{"compound": "Mg₄NiRh₅", "space_group": "P4/mmm", "method": "r2SCAN meta-GGA", "R at λ = 450 nm [%]": 58, "R at λ = 550 nm [%]": 60, "R at λ = 633 nm [%]": 61, "R at λ = 650 nm [%]": 61}
{"compound": "lutetium orthoaluminate (LuAlO₃)", "space_group": "I4/mcm", "system": "valence-band holes", "method": "HSE06 with spin–orbit coupling", "peak τ-scaled power factor σS²/τ at 300 K [×10¹⁰ W/(m K² s)]": 38, "peak τ-scaled power factor σS²/τ at 600 K [×10¹⁰ W/(m K² s)]": 70, "peak τ-scaled power factor σS²/τ at 900 K [×10¹⁰ W/(m K² s)]": 83}
{"compound": "TlTmTe₂", "space_group": "R-3m", "system": "carriers: electrons", "method": "PBEsol, with HSE06's band energies", "electron mobility μe along the most favorable axis, from full electron–phonon matrix elements [cm2/V·s]": 58, "μn in the basal plane of a hexagonal, trigonal or tetragonal structure [cm2/V·s]": 58, "electron mobility along [001] (tetragonal) or [0001] (trigonal or hexagonal) [cm2/V·s]": 39, "density-of-states-mass-weighted electron mobility [cm2/V·s]": 210, "electron transport relaxation time τe [fs]": 18, "magnitude of the Seebeck coefficient at an electron concentration of 10¹⁸ cm⁻³ in that model [μV/K]": 560}
{"compound": "Pb₃Ge₃S₂Se₄", "space_group": "P-3m1", "method": "DFT (PBEsol)", "enthalpy of formation [eV/atom]": -0.39}
{"compound": "Eu₂PI", "space_group": "R-3m", "method": "r2SCAN+rVV10", "vibrational Helmholtz energy A_vib at 50 K [meV atom⁻¹]": 21, "vibrational Helmholtz energy A_vib at 100 K [meV atom⁻¹]": 14, "vibrational Helmholtz energy A_vib at 200 K [meV atom⁻¹]": -14, "vibrational Helmholtz energy A_vib at 298 K [meV atom⁻¹]": -53, "vibrational Helmholtz energy A_vib at 600 K [meV atom⁻¹]": -218, "vibrational Helmholtz energy A_vib at 1000 K [meV atom⁻¹]": -496}
{"compound": "Mg₅Ag₆Ge", "space_group": "Immm", "method": "r2SCAN meta-GGA", "reflection dip wavelength λ_dip [nm]": 520, "reflectance R(λ_dip) [%]": 69}
{"compound": "Ge₇Si₂₅", "space_group": "P1", "system": "aluminum substitutional on germanium, site 1a at 1.0 0.99 0.25", "method": "r2SCAN with HSE06 band edges", "(0/1-) CTL above the VBM [eV]": 0.03, "(0/1-) CTL below the CBM [eV]": 1.03}
{"compound": "Co₂FeGa(100)/barium molybdate (001) interface", "method": "r2SCAN+rVV10", "shortest interatomic distance across the interface [Å]": 1.91, "interfacial dipole energy [eV]": 0.652}
{"compound": "LiTlZrCl₆", "space_group": "P-31c", "method": "r2SCAN+rVV10", "absolute value of the nuclear quadrupole coupling constant of chlorine [MHz]": 11.2, "highest ν_NQR(Cl) [MHz]": 5.69}
{"compound": "TmAgP2Se6", "space_group": "P-31c", "method": "HSE06 hybrid DFT", "electronic contribution to the dielectric constant": 6.49, "optical refractive index": 2.55, "birefringence magnitude": 0.418, "optical reflectivity at photon energies below Eg": 0.190, "electronic polarizability [Å³ per formula unit]": 38.7}
{"compound": "CoRe₂O₈·4H₂O", "space_group": "P-1", "method": "r2SCAN+U+rVV10", "elastic stiffness constant C24 [GPa]": 4.4, "elastic stiffness constant C25 [GPa]": -1.2, "elastic stiffness constant C26 [GPa]": -10.3, "elastic stiffness constant C34 [GPa]": -6.4, "elastic stiffness constant C35 [GPa]": 3.7, "elastic stiffness constant C36 [GPa]": -9.1}
{"compound": "ruthenium aluminide (100)/lead selenide (100) interface, fit 2", "method": "r2SCAN+rVV10", "shortest interatomic distance across the interface [Å]": 2.49, "interfacial dipole energy [eV]": 0.376}
{"compound": "CsLu(SeO₄)₂", "space_group": "P-3", "method": "r2SCAN meta-GGA", "enthalpy of formation [eV/atom]": -1.69}
{"compound": "barium magnesium tungstate (110) covered by cobalt aluminide (110)", "method": "r2SCAN+rVV10 with HSE06 band edges", "remark": "this method failed a lab check: a barrier's change between two metals on one substrate", "n-type Schottky barrier height [eV]": 0.25, "p-type Schottky barrier height [eV]": 4.04}
{"compound": "zirconium tin carbide MAX phase", "space_group": "P6₃/mmc", "method": "r2SCAN meta-GGA", "remark": "without LO-TO splitting", "maximum zone-center phonon frequency (no LO-TO splitting) [cm^-1]": 552}
{"compound": "tellurium dioxide (110) grown on neodymium oxysulfide (0001)", "method": "r2SCAN+rVV10 with HSE06 band edges", "remark": "4f levels left out", "valence-band offset (TeO₂ minus Nd₂O₂S) [eV]": -0.81, "conduction-band offset (TeO₂ minus Nd₂O₂S) [eV]": -0.58}
{"compound": "Fm-3m NaI(100) on Fd-3m Ge(100)", "method": "r2SCAN+rVV10", "work of separation [J/m^2]": 0.357, "shortest interatomic distance across the interface [Å]": 2.94, "interfacial dipole energy [eV]": -1.19}
{"compound": "CsCu₅Se₃ (001)", "space_group": "Pmma", "system": "terminated by Cs over 2 Se, from the bulk band edges", "method": "HSE06 hybrid DFT", "conduction band minimum below the vacuum level [eV]": 1.63}
{"compound": "Co3Pt2O7", "space_group": "P3", "method": "r2SCAN meta-GGA", "largest atomic magnetic moment [μB]": 2.54, "magnetization [T]": 0.11, "abs(P(EF)) [%]": 57, "energy of the lowest non-ferromagnetic order relative to the ferromagnetic state [meV per magnetic atom]": 6}
{"compound": "CaY₂Sn₉", "space_group": "P4/mmm", "method": "r2SCAN meta-GGA", "intraband plasma frequency [eV]": 6.52, "rms band velocity at the Fermi level [×10⁵ m/s]": 9.46, "product of electrical resistivity ρ and carrier mean free path λ [×10⁻¹⁶ Ω m²]": 11.6, "minimum plasma frequency [eV]": 6.40, "maximum plasma frequency [eV]": 6.75, "ρλ along the most favorable axis [×10⁻¹⁶ Ω m²]": 10.7}
{"compound": "SrBi₂S₄", "space_group": "Cmcm", "method": "r2SCAN+rVV10", "theoretical Eg (direct) [eV]": 1.28, "theoretical electronic band gap Eg with SOC included [eV]": 0.51}
{"compound": "C₇H₆ClNO", "space_group": "P2₁/c", "method": "r2SCAN+rVV10 shifted to the HSE06 gap", "energy at which direct absorption first reaches 1 per micrometre [eV]": 3.99, "theoretical absorption onset relative to the band gap [eV]": 0.01, "energy at which direct absorption first reaches 10 per micrometre [eV]": 4.00, "direct-transition absorption coefficient α(589 nm) [per μm]": 0.00, "ideal solar cell efficiency η (thickness L = 0.5 μm, direct absorption) [%]": 0.0}
{"compound": "Ti₃VSi₂N₂", "space_group": "P-3m1", "system": "on the lattice of Ti3VAl2N2", "method": "r2SCAN meta-GGA", "average nearest-neighbour interatomic distance [Å]": 2.249, "average of the 12 shortest interatomic distances from the Si site [Å]": 2.848}
{"compound": "VRuRhGa", "space_group": "F-43m", "method": "r2SCAN meta-GGA", "average volume of vanadium atoms by Bader partitioning [Å3]": 9.2, "average volume of ruthenium atoms by Bader partitioning [Å3]": 16.8, "average volume of rhodium atoms by Bader partitioning [Å3]": 16.7, "average volume of gallium atoms by Bader partitioning [Å3]": 11.2}